Computed values

| Formula | Space group | Theory | E_f [eV/atom] |
|---|---|---|---|
| KCaNpCl6 | P-31c | r²SCAN+U | -2.48 |